We ran PBEsol on HfTl₂Ga in Fmmm and found that its unit cell volume is 337.8 Å³ and its number of atoms in the cell is 16.
We ran GFN1-xTB (tight binding) on AlGa₃P₃As in Cm and found that its cell volume is 358.3 Å³, its number of formula units Z is 2 and its volume per atom is 22.39 Å³.
We ran PET-OMAD-S (machine-learned potential) on pyrite-type MgF₂ and found that its cell volume is 121.3 Å³ and its number of formula units Z is 4.
When Sr₂AlO₃H in I4mm is calculated with PBEsol, the unit cell volume is 178.8 Å³ and the number of formula units Z is 2.
We ran HSE06 on Ga2Sb2TeS3Se2 in P1 and found that its conventional cell volume is 300.1 Å³ and its number of formula units Z is 1.
When BaSr₃Si₂ in Pmn2₁ is calculated with SCAN, the cell volume V is 410.2 Å³, the number of formula units Z is 2 and the volume per atom is 34.18 Å³.
When SiGeO₄ in Cc is calculated with rigid-ion Morse (force field) (remark: doubtful), the unit cell volume is 452.7 Å³, the number of formula units Z is 4 and the volume per atom is 18.86 Å³.
We ran PET-OMat-S (machine-learned potential) on RuCo₄NiTi₂ in R3̄m and found that its unit cell volume (hexagonal axes, 24 atoms) is 299.1 Å³ and its volume per atom is 12.46 Å³.
We ran r²SCAN on CdSb2O5 in Pbca and found that its unit cell volume (64 atoms) is 872.3 Å³.
We ran r2SCAN+U on Zn₃CoScO₆ in R3m and found that its unit-cell volume (hexagonal axes, Z = 3) is 374.9 Å³.
We ran r²SCAN on TiCrC₂ in P6₃/mmc and found that its cell volume V (Z = 2) is 72.80 Å³.
We ran r2SCAN+rVV10 on ScGaAl3As5 in Imm2 and found that its conventional cell volume is 474.3 Å³ and its number of atoms in the cell is 20.
We ran r2SCAN+rVV10 on Cd2SnGeAs4 in I-4 and found that its unit-cell volume is 422.9 Å³ and its number of formula units Z is 2.
We ran PBEsol on CdGeO₃ perovskite in Pnma and found that its unit cell volume (Z = 4) is 207.5 Å³.
We ran vdW-DF-cx on ScGaO₃ in R3̄ and found that its conventional cell volume (hexagonal axes, Z = 6) is 320.4 Å³ and its volume per atom is 10.68 Å³.
When CsIn2 in Imma is calculated with optPBE-vdW, the unit cell volume (12 atoms) is 464.7 Å³.
We ran PBEsol on MgZnSe2 in I-42d and found that its cell volume is 387.9 Å³ and its number of formula units Z is 4.
When SrFe2ZrO6 in R32 is calculated with PBEsol, the volume of the unit cell (hexagonal axes) is 318.3 Å³ and the number of formula units Z is 3.
When YbRuIrSi₂ in I4̄m2 is calculated with r²SCAN, the cell volume (10 atoms) is 164.2 Å³.
We ran PBEsol on V₂MnIr₂Ru in I4mm and found that its unit cell volume is 322.9 Å³ and its number of formula units Z is 4.
When W2SiC in Imm2 is calculated with r2SCAN+SOC, the unit cell volume (Z = 2) is 102.2 Å³ and the volume per atom is 12.77 Å³.
When MgHgZnTe₃ in Imm2 is calculated with HSE12s, the conventional cell volume (Z = 2) is 391.5 Å³.
When Mg2ZnS3 in Cmc21 is calculated with r²SCAN, the unit cell volume (Z = 4) is 519.4 Å³.
We ran PBEsol on LaTi₂O₅F in P1 and found that its conventional cell volume is 237.6 Å³ and its number of atoms in the cell is 18.